Computed values

| formula | symmetry | theory | result |
|---|---|---|---|
| BaYMnSe4 | P-1 | r2SCAN+rVV10 | volume of the conventional unit cell (Z = 2) 371.7 Å³ |
| CsPt4P3 | P4/mmm | r2SCAN+rVV10 | volume of the conventional unit cell 161.0 Å³; number of atoms in the cell 8 |
| InF3 | Pnma | r²SCAN | volume of the conventional unit cell (Z = 4) 247.7 Å³; volume per atom 15.48 Å³ |
| Ba2GaNbO6 | Fm-3m | HSE06 | volume of the conventional unit cell 520.0 Å³; number of formula units Z 4 |
| ZrVTe4 | Pc | r2SCAN+rVV10 | volume of the conventional unit cell (72 atoms) 2046 Å³; volume per atom 28.42 Å³ |
| CuAs2O4 | P4_2/mbc | MS2 | volume of the conventional unit cell 422.2 Å³; number of formula units Z 4 |
| WMoS4 | Cm | PBE+D3(BJ) | volume of the conventional unit cell 414.5 Å³; number of atoms in the cell 24 |
| ZrTi3N4 | Cmmm | GFN1-xTB (tight binding) | volume of the conventional unit cell 301.2 Å³; number of atoms in the cell 32 |
| Y3BiO2S4 | Cm | SevenNet-0 (machine-learned potential) | volume of the conventional unit cell 404.3 Å³; number of atoms in the cell 20 |
| chalcopyrite TlAgSe2 | I-42d | PBE0 | volume of the conventional unit cell (Z = 4) 468.2 Å³ |
| Sr3TeO6 | P-1 | HSE06 | volume of the conventional unit cell 730.0 Å³; number of formula units Z 5 |
| GaSb | Fm-3m | PBE | volume of the conventional unit cell (8 atoms) 194.3 Å³ |